A Zr interstitial in Zr₃Ca₂O₈ [C2/m] (under the most favorable growth conditions for the defect) was studied in r2SCAN with HSE06 band edges (remark: further charges may be stable), where its formation energy with Fermi level in mid gap equals -3.16 eV.

Interstitial H in R-Nb2O5 [C2/m] (in the growth that favours it most) was studied in r2SCAN with HSE06 band edges (remark: further charges may be stable), where its formation energy with Fermi level in mid gap equals -0.64 eV.

Pb-site Tl in rocksalt lead selenide (under the most favorable growth conditions for the defect) was studied in r2SCAN+rVV10 with HSE06 band edges, where its formation energy with Fermi level in mid gap equals -0.18 eV.

Sc-site Ho in monoclinic scandia (Wyckoff 4i, x = 0.14, y = 0, z = 0.49, growth conditions giving the defect its lowest formation energy) was studied in r2SCAN with HSE06 band edges, where its formation energy with Fermi level in mid gap equals 0.27 eV.

N on Te's site in Cu2CdGeTe2Se2 [Fmm2] (in the growth that favours it most) was studied in r2SCAN+rVV10 with HSE06 band edges, where its formation energy with Fermi level in mid gap equals 2.54 eV.

Te vacancy in Cu2HfTe2Se [C2/m] (site 4i at 0.42 0 0.63, in the growth that favours it most) was studied in r2SCAN with HSE06 band edges, where its formation energy with Fermi level in mid gap equals 2.75 eV.

A S-on-Se antisite defect in MoW₂Se₂S₄ [P6̄m2] (under the most favorable growth conditions for the defect) was studied in r2SCAN+rVV10 with HSE06 band edges (remark: Its formation energy is below zero at every Fermi level, so either the crystal takes up this defect in bulk, or a competing phase that would limit it isn't listed), where its formation energy with Fermi level in mid gap equals -0.11 eV.

Within r2SCAN with HSE06 band edges, Zn-site Li in monoclinic strontium zinc tungstate (under the most favorable growth conditions for the defect) (remark: The perfect crystal gains by a distortion that a defect or a carrier set off in another calculation, so it is probably unstable at 0 K, and these numbers are for the undistorted form) is found to have a formation energy with Fermi level in mid gap of -0.40 eV.

Bi-site Sn in tetragonal scheelite BVO (under the most favorable growth conditions for the defect) was studied in r2SCAN with HSE06 band edges, where its formation energy with Fermi level in mid gap equals 0.96 eV.

Within r2SCAN with HSE06 band edges, La on Ca's site in CaBi2Ta2O9 [Cmc21] (in the growth that favours it most) (remark: further charges may be stable) is found to have a formation energy with Fermi level in mid gap of -0.61 eV.

Within r2SCAN with HSE06 band edges, Sn on Ge's site in Ge3Si13 [P1] (site 1a at 0.5 0.82 0.06, in the growth that favours it most) is found to have a formation energy with Fermi level in mid gap of 0.51 eV.

Ca-site La in CuYCaTeSe₂ [Cmcm] (under the most favorable growth conditions for the defect) was studied in r2SCAN+rVV10 with HSE06 band edges, where its formation energy with Fermi level in mid gap equals 0.39 eV.

Mo on Si's site in 4H-SiC [P63mc] (site 2a at 0 0 0, in the growth that favours it most) was studied in r2SCAN with HSE06 band edges, where its formation energy with Fermi level in mid gap equals 3.56 eV.

A Mg-on-Si antisite defect in MgNa₂Si₅O₁₂ pyroxene (2f (0.5, 0.85, 0.25), growth limit minimizing the defect's ΔHf) was studied in r2SCAN with HSE06 band edges (remark: further charges may be stable), where its formation energy with Fermi level in mid gap equals -0.60 eV.

Within r2SCAN with HSE06 band edges, an Al-on-Se antisite defect in chalcopyrite copper aluminum diselenide (under the most favorable growth conditions for the defect) is found to have a formation energy with Fermi level in mid gap of 4.32 eV.

Interstitial Be in wurtzite BeTe [P63mc] (in the growth that favours it most) was studied in r2SCAN with HSE06 band edges, where its formation energy with Fermi level in mid gap equals 3.83 eV.

Within r2SCAN with HSE06 band edges, Se-site F in Ga₄CdAs₄Se [R3m] (under the most favorable growth conditions for the defect) (remark: further charges may be stable) is found to have a formation energy with Fermi level in mid gap of 0.51 eV.

Within r2SCAN with HSE06 band edges, F on O's site in Li2TaNbO6 [R3] (site 9b at 0.05 0.34 0.78, in the growth that favours it most) (remark: further charges may be stable) is found to have a formation energy with Fermi level in mid gap of -0.84 eV.

Within r2SCAN with HSE06 band edges, Li on Cd's site in MgCdO2 [Cm] (site 2a at 0.75 0 0.23, in the growth that favours it most) is found to have a formation energy with Fermi level in mid gap of 1.30 eV.

Li on Sr's site in SrCu2O4 [I41/a] (in equilibrium with the phases into which the crystal would decompose) was studied in r2SCAN with HSE06 band edges, where its formation energy with Fermi level in mid gap equals 2.74 eV.

Within r2SCAN with HSE06 band edges, Ga on In's site in In3GaO6 [Ia-3] (in the growth that favours it most) (remark: further charges may be stable) is found to have a formation energy with Fermi level in mid gap of 0.31 eV.

A Si-on-Te antisite defect in Cu₂SiTe₃ [Cc] (Wyckoff 4a (0.38, 0.08, 0.13), at the chemical potential limit that most favors the defect) was studied in r2SCAN+rVV10 with HSE06 band edges (remark: further charges may be stable), where its formation energy with Fermi level in mid gap equals 0.89 eV.

H at an interstitial site in TlCdN₃O₆ [R3] (in equilibrium with the competing phases the host would decompose into) was studied in r2SCAN with HSE06 band edges, where its formation energy with Fermi level in mid gap equals 2.04 eV.

Within r2SCAN with HSE06 band edges, F-site S in Al₂Ba₃F₁₂ [Pnnm] (Wyckoff position 4g (0.04, 0.86, 0), chemical potential limit giving the lowest defect formation energy) (remark: further charges may be stable) is found to have a formation energy with Fermi level in mid gap of 1.95 eV.

A missing Sr atom in Ca₅SrO₆ [C2/m] (under the most favorable growth conditions for the defect) was studied in r2SCAN with HSE06 band edges, where its formation energy with Fermi level in mid gap equals 0.30 eV.

S-site P in HfS₂ (hafnium disulfide) [Fd3̄m] (under the most favorable growth conditions for the defect) was studied in r2SCAN with HSE06 band edges (remark: further charges may be stable), where its formation energy with Fermi level in mid gap equals 1.66 eV.

Within r2SCAN with HSE06 band edges, a missing Al atom in AlSiO₃ [P3̄1m] (under the most favorable growth conditions for the defect) is found to have a formation energy with Fermi level in mid gap of 4.75 eV.

Within r2SCAN with HSE06 band edges, C on Ge's site in Ge7Si9 [Pm] (site 1b at 0.38 0.5 1.0, in the growth that favours it most) is found to have a formation energy with Fermi level in mid gap of 2.40 eV.

Within r2SCAN+rVV10 with HSE06 band edges, Ge-site N in Ga₂GeTe [I4̄2d] (under the most favorable growth conditions for the defect) is found to have a formation energy with Fermi level in mid gap of 2.32 eV.

Within r2SCAN with HSE06 band edges, a missing O atom in K₂Zn(H₂P₂O₇)₂·2H₂O [P1̄] (Wyckoff 2i, x = 0.05, y = 0.21, z = 0.77, growth conditions giving the defect its lowest formation energy) (remark: further charges may be stable) is found to have a formation energy with Fermi level in mid gap of 1.68 eV.

Li on Zn's site in AgZnAsO4 [I-4] (in equilibrium with the phases into which the crystal would decompose) was studied in r2SCAN with HSE06 band edges (remark: further charges may be stable), where its formation energy with Fermi level in mid gap equals 0.90 eV.

A missing Si atom in SnBe₂SiAs₄ [I4̄] (under the most favorable growth conditions for the defect) was studied in r2SCAN with HSE06 band edges (remark: further charges may be stable), where its formation energy with Fermi level in mid gap equals 1.63 eV.